compound & symmetry & method & remark & result \\
\hline
hexagonal CdTe & - & Stillinger-Weber (force field) & - & unit cell volume (Z = 2) 135.9 Å³; volume per atom 33.97 Å³ \\
Ag4Cl2IBr & C2 & HSE & - & unit cell volume 488.5 Å³; number of formula units Z 2; volume per atom 30.53 Å³ \\
NbAl2 & I4/mmm & GGA-PBE & - & unit cell volume (Z = 2) 99.23 Å³ \\
AlCuSTe & Cc, No. 9 & HSE & - & unit cell volume (Z = 4) 364.2 Å³ \\
ZrTiGe & I4/mmm & r²SCAN & - & unit cell volume (Z = 4) 219.2 Å³; volume per atom 18.27 Å³ \\
Ga$_{2}$Zn$_{3}$ & P$\bar{3}$m1, No. 164 & HSE & - & unit cell volume 90.95 Å³; number of formula units Z 1 \\
Al$_{3}$GeW$_{2}$ & P1, No. 1 & r²SCAN & - & unit cell volume 270.2 Å³; number of atoms in the cell 18 \\
FeInPd$_{4}$ & C2/m, No. 12 & r²SCAN & - & unit cell volume (Z = 2) 184.1 Å³ \\
Cs3RbPt2Bi4 & Amm2 & r²SCAN & - & unit cell volume 817.7 Å³; number of atoms in the cell 20 \\
Ni3V2O8 & Cmce & r²SCAN & - & unit cell volume 547.7 Å³; number of atoms in the cell 52 \\
Ba2In5Al3 & P-4m2 & MACE-MPA-0 (machine-learned potential) & - & unit cell volume 281.5 Å³; number of formula units Z 1; volume per atom 28.15 Å³ \\
MnCrP8 & C2 & PET-OMat-S (machine-learned potential) & - & unit cell volume 291.6 Å³; number of formula units Z 2 \\
Cs$_{3}$MnS$_{4}$ & I$\bar{4}$3m, No. 217 & GGA-PBE & - & unit cell volume 590.7 Å³; number of formula units Z 2 \\
CuI$_{5}$TeW$_{3}$ & P$\bar{1}$, No. 2 & r²SCAN & - & unit cell volume 651.4 Å³; number of atoms in the cell 20 \\
AlC$_{2}$Cr$_{2}$Mo & P6$_{3}$/mmc, No. 194 & r²SCAN & - & unit cell volume 138.1 Å³; number of formula units Z 2 \\
BN & F-43m & revPBE & - & unit cell volume 48.16 Å³; number of formula units Z 4 \\
Nb$_{2}$Ni$_{7}$ & C2/m, No. 12 & r²SCAN & - & unit cell volume (Z = 2) 213.8 Å³ \\
CaCo$_{4}$O$_{8}$ & R$\bar{3}$m, No. 166 & PET-OMat-S (machine-learned potential) & - & unit cell volume (hexagonal axes, Z = 3) 455.6 Å³ \\
bcc In & - & r²SCAN & - & unit cell volume 53.11 Å³; number of atoms in the cell 2; volume per atom 26.56 Å³ \\
Ag$_{9}$CaIn$_{2}$ & R$\bar{3}$m, No. 166 & r²SCAN & - & unit cell volume (hexagonal axes) 729.0 Å³; number of formula units Z 3 \\
CuO & P6$_{3}$/mmc, No. 194 & PBE+D3(BJ) & - & unit cell volume 151.2 Å³; number of formula units Z 6 \\
kalicinite (KHCO$_{3}$) & - & r2SCAN+rVV10 & - & unit cell volume 291.4 Å³; number of atoms in the cell 24; volume per atom 12.14 Å³ \\
ordered Si$_{0.625}$Ge$_{0.375}$ & P$\bar{4}$3m, No. 215 & GFN1-xTB (tight binding) & - & unit cell volume (8 atoms) 182.7 Å³ \\
BeF2 & I-4 & r²SCAN & - & unit cell volume 555.0 Å³; number of formula units Z 10 \\
RbAu2PS4 & I222 & r2SCAN+rVV10 & - & unit cell volume 402.7 Å³; number of atoms in the cell 16; volume per atom 25.17 Å³ \\
Se$_{2}$Si & I$\bar{4}$2d, No. 122 & DFT-LDA & - & unit cell volume 291.4 Å³; number of atoms in the cell 12 \\
NbAl & R-3m & DFT-LDA & - & unit cell volume (hexagonal axes) 99.85 Å³; number of formula units Z 3; volume per atom 16.64 Å³ \\
C$_{18}$H$_{15}$NO$_{2}$ & P2$_{1}$, No. 4 & r2SCAN+D3(BJ) & doubtful: the cell isn't fully relaxed & unit cell volume (Z = 2) 661.1 Å³ \\
HfSe$_{8}$Sn$_{3}$ & P$\bar{3}$m1, No. 164 & r2SCAN+D3(BJ) & - & unit cell volume (Z = 1) 314.2 Å³ \\
Au$_{2}$O$_{2}$Sr & I4$_{1}$/amd, No. 141 & GGA-PBEsol & - & unit cell volume 341.8 Å³; number of formula units Z 4 \\
NNb & Fm$\bar{3}$m, No. 225 & GGA-PBEsol & - & unit cell volume 84.00 Å³; number of atoms in the cell 8 \\
LaPt4Zn & P-6m2 & SG4 & - & unit cell volume 108.1 Å³; number of atoms in the cell 6 \\